First-principles data

formula, space group, system, method, cutoff frequency for 50% of the phonon heat transport in 100 nm grains [cm⁻¹], cutoff frequency for 90% of the phonon heat transport in 100 nm grains [cm⁻¹]
Mn2ScInO6, No. 146, temp. 600 K, r2SCAN+U, 83, 210
CaGaAlSe4, No. 125, temp. 300 K, r2SCAN+rVV10, 60, 192
InIrO4, P2/c, at 600 K, r²SCAN, 81, 210
SbO2F, No. 15, temp. 300 K, r²SCAN, 98, 216
SrNiPuO6, No. 15, temp. 300 K, r2SCAN+U, 63, 205
Ca2FeNbO6, No. 14, temp. 600 K, r2SCAN+U, 94, 288
V2Si2O7, No. 2, temp. 600 K, r2SCAN+U, 124, 519
Sc2TeSe2, No. 71, temp. 300 K, r2SCAN+rVV10, 80, 171
MgCo2SbO6, No. 146, temp. 600 K, r2SCAN+U, 99, 210
Ni8GeSi7, P-1, at 300 K, r²SCAN, 84, 155
Sr3Cr2O6, No. 139, temp. 600 K, r2SCAN+U, 95, 398
BSeF, No. 160, temp. 600 K, r2SCAN+rVV10, 84, 172
Ba2CrS3, No. 62, temp. 300 K, r2SCAN+rVV10, 50, 129
ordered Cd0.75Zn0.25O, No. 31, temp. 300 K, r²SCAN, 64, 138
Cu2S, No. 96, temp. 300 K, r²SCAN, 43, 116
Ca4As2S, No. 122, temp. 300 K, r²SCAN, 72, 183
SrRuO3, P21/m, at 300 K, r²SCAN, 103, 253
ordered FeSe0.5S1.5, No. 6, temp. 600 K, r²SCAN, 150, 266
scheelite-type YAsO4, -, temp. 300 K, r²SCAN, 118, 258
CuCo4InSe8, F-43m, at 300 K, r²SCAN, 56, 134
AgMg3(CO3)4, C2, at 300 K, r²SCAN, 99, 250
Ca2WO5, No. 5, temp. 300 K, r²SCAN, 70, 334
orthorhombic Nd2TiO5, -, temp. 600 K, r²SCAN, 65, 314
TiCoRuAl, F-43m, at 300 K, r²SCAN, 160, 279
wurtzite BeSe, -, temp. 300 K, r²SCAN, 134, 183
SrTi4(PO4)6, R-3, at 300 K, r²SCAN, 128, 398
La2HfSe5, No. 62, temp. 600 K, r²SCAN, 41, 119
FeSbO4, No. 65, temp. 600 K, r2SCAN+U, 134, 329
RbCdBr3, No. 62, temp. 300 K, r2SCAN+rVV10, 30, 84
In7S10, No. 155, temp. 600 K, r2SCAN+rVV10, 23, 45
layered double perovskite La2CuSnO6, -, temp. 300 K, r²SCAN, 54, 312
ordered Sr0.5Ca0.5Se0.5S0.5, No. 160, temp. 600 K, r2SCAN+rVV10, 76, 144